Q: What does optB86b-vdW give for RhOCl in Pmmn?
A: The unit-cell volume (Z = 2) is 97.56 Å³ and the volume per atom is 16.26 Å³.

Task: estimate the PET-OMat-S (machine-learned potential) result for trigonal GaAl2PAs2 in P3m1.
Answer: unit-cell volume (Z = 1) 136.0 Å³

Q: What does DFT-PBEsol give for Ga7N6Sb in R3m?
A: The unit-cell volume (hexagonal axes) is 561.4 Å³ and the number of formula units Z is 3.

Q: What does GFN1-xTB (tight binding) give for rhombohedral Ga4AlAs5 in R3m?
A: The unit-cell volume (hexagonal axes) is 706.8 Å³ and the number of formula units Z is 3.

Q: What does DFT (r2SCAN) give for TaPd5Cu2 in I4/mmm?
A: The unit-cell volume is 227.8 Å³ and the number of atoms in the cell is 16.

Q: What does DFT-PBE give for tetragonal Mn3Al in I4/mmm?
A: The unit-cell volume is 100.4 Å³ and the number of atoms in the cell is 8.

Q: What does rigid-ion Morse (force field) give for trigonal MgZnO2 in P3m1?
A: The unit-cell volume is 142.1 Å³ and the number of formula units Z is 3.

Task: estimate the MEAM (force field) result for cubic Al3Co in Pm-3m.
Answer: unit-cell volume (4 atoms) 55.24 Å³ and volume per atom 13.81 Å³

Task: estimate the r2SCAN+rVV10 result for Hg4CdSe4S in I-4m2.
Answer: unit-cell volume 563.4 Å³, number of atoms in the cell 20 and volume per atom 28.17 Å³

Task: estimate the vdW-DF3-opt1 result for monoclinic ordered SnS1.75Te0.25 in Pm.
Answer: unit-cell volume 286.9 Å³ and number of atoms in the cell 12

Q: What does AM05 give for rhombohedral AgNiTe2 in R-3m?
A: The unit-cell volume (hexagonal axes, 12 atoms) is 248.2 Å³ and the volume per atom is 20.69 Å³.

Q: What does DFT (r2SCAN) give for CrRhNi2 in F222 (remark: doubtful)?
A: The unit-cell volume (Z = 4) is 191.0 Å³ and the volume per atom is 11.94 Å³.

Task: estimate the DFT-PBEsol result for tetragonal Ti3Mo4 in I4/mmm.
Answer: unit-cell volume (14 atoms) 214.4 Å³

Q: What does DFT-PBE give for tetragonal WNbO4 in P-421m?
A: The unit-cell volume is 140.8 Å³ and the number of formula units Z is 2.

Q: What does SevenNet-0 (machine-learned potential) give for La2YIn3Te6 in C2/m?
A: The unit-cell volume is 878.3 Å³ and the number of formula units Z is 2.

Task: estimate the DFT (r2SCAN) result for trigonal CaNdIn2As3 in P3m1.
Answer: unit-cell volume 191.1 Å³ and number of atoms in the cell 7